At the r²SCAN level, CdO (P6_3mc, hexagonal) (at 300 K) shows a frequency below which heat is carried in 100 nm grains (50%) of 66 cm-1 and a frequency below which heat is carried in 100 nm grains (90%) of 154 cm-1.
At the r²SCAN+rVV10 level, Ba5Te4Se (Immm, orthorhombic) (at 600 K) shows a frequency below which heat is carried in 100 nm grains (50%) of 48 cm-1 and a frequency below which heat is carried in 100 nm grains (90%) of 85 cm-1.